Calculated properties

r2SCAN+rVV10 gives Ag3VS4 [P-43m] a unit cell volume (8 atoms) of 207.7 Å³.